NiAl3 [Pnma] | r²SCAN | ω_p 4.91 eV | rms electron group velocity at E_F 6.99 ×10⁵ m/s | ρ_0λ product 15.5 ×10⁻¹⁶ Ω m² | minimum plasma frequency 4.66 eV | maximum plasma frequency 5.30 eV | ρ × λ (best axis) 13.1 ×10⁻¹⁶ Ω m²
ZrTaSe4 [C2/m] | r2SCAN+rVV10 | ω_p 3.43 eV | rms electron group velocity at E_F 5.51 ×10⁵ m/s | ρ_0λ product 23.6 ×10⁻¹⁶ Ω m² | minimum plasma frequency 1.16 eV | maximum plasma frequency 4.38 eV | ρ × λ (best axis) 15.2 ×10⁻¹⁶ Ω m²
Zr2Ni3Al5 [Cmc21] | r²SCAN | ω_p 3.10 eV | rms electron group velocity at E_F 3.79 ×10⁵ m/s | ρ_0λ product 20.3 ×10⁻¹⁶ Ω m² | minimum plasma frequency 1.44 eV | maximum plasma frequency 4.57 eV | ρ × λ (best axis) 9.77 ×10⁻¹⁶ Ω m²
La2Ir4CuSi3 [P-4m2] | r²SCAN | ω_p 3.26 eV | rms electron group velocity at E_F 3.69 ×10⁵ m/s | ρ_0λ product 18.6 ×10⁻¹⁶ Ω m² | minimum plasma frequency 2.02 eV | maximum plasma frequency 3.72 eV | ρ × λ (best axis) 14.8 ×10⁻¹⁶ Ω m²